[r2SCAN meta-GGA] ordered Cs1.5Na0.5HgF4 (space group P-3m1): E_above_hull = 85 meV per atom, E_coh = 3.12 eV atom⁻¹, D_calc = 5.54 g/cm³, heat of formation with spin-orbit effects included = -2.327 eV atom⁻¹
[DFT (PBEsol)] MgAl4As4Se (space group R3m) (remark: without LO-TO splitting): highest-frequency Γ mode without LO–TO splitting = 378 cm⁻¹
[r2SCAN meta-GGA] Pd2PtAg5 (space group Immm): DOS(EF) = 0.36 per eV per atom
[a model fitted to full electron-phonon transport (PBEsol, on bands fitted to HSE06's, with spin-orbit coupling)] zinc-blende magnesium selenide (space group F-43m): maximum p-type power factor (direction-averaged, from a model fitted to full matrix elements) = 5.7 μW/(cm K²)
[HSE06 hybrid DFT] ordered AgInSe1.5S0.5 (space group C2): calculated Eg^dir = 1.18 eV, calculated E_gap with SO coupling = 1.16 eV
[r2SCAN+rVV10] PdHg (111)/Mo5Si3 (100) interface: work of separation W_sep = 3.37 J m⁻², shortest interatomic distance across the interface = 2.35 angstrom, ΔΦ (PdHg relative to Mo5Si3) = 0.20 eV
[r2SCAN meta-GGA] delafossite PdCoO2 (space group R-3m), +3.6% shear strain between [11-20] and [0001]: λep = 0.061, electron mean free path at 300 K = 48.62 nm
[DFT (PBEsol)] VIr (space group P4/mmm), keeping the VCu lattice: Debye temperature ΘD from the average sound velocity = 414.8 K
[r2SCAN meta-GGA] V4MnFe3 (space group P4/mmm), (101) face: surface energy = 2.7 J m⁻²
[r2SCAN meta-GGA] CdGeAsP (space group Cc): electron Fröhlich coupling constant = 0.069, binding energy of the electron polaron = 2.2 meV, electron-polaron mass m_pol = 0.060 m_0, Fröhlich electron-phonon coupling parameter for holes = 0.128, Eb (hole polaron) = 4.0 meV, mean longitudinal optical phonon energy = 32 meV
[HSE06 hybrid DFT] Ta5In3 (space group Cmmm): E_form = 0.0 eV atom⁻¹
[r2SCAN+U] Na2Ni3O6 (space group P-1): total magnetic moment per atom = 0.2 μ_B/atom
[r2SCAN meta-GGA] TaRh2 (space group Cmmm): DOS at the Fermi level (SOC included) = 0.40 per eV per atom, atomization energy per atom with SOC = 6.65 eV atom⁻¹
[PET-OMAD-S+D3(BJ) (machine-learned potential)] InGaSe3 (space group P21/m), two-dimensional crystal, 2-layer-thick film: cleavage energy = 0.2 J m⁻²
[r2SCAN+rVV10] Ba2MnAlTe5 (space group Cmc21): total magnetic moment per atom = 0.4 μ_B/atom
[r2SCAN meta-GGA] Mn6CoRu5 (space group Immm): Mn 3d partial density of states at the Fermi level per eV per Mn atom = 0.30, Co 3d partial density of states at the Fermi level per eV per Co atom = 0.35, Ru 4d partial density of states at the Fermi level per eV per Ru atom = 0.70